Calculated properties

| Crystal | Symmetry | Functional | Conventional cell volume (Z = 1) [Å³] |
|---|---|---|---|
| Ru-Rh-Al compound RuRh3Al4 | P4/mmm | MACE-MPA-0 (machine-learned potential) | 108.3 |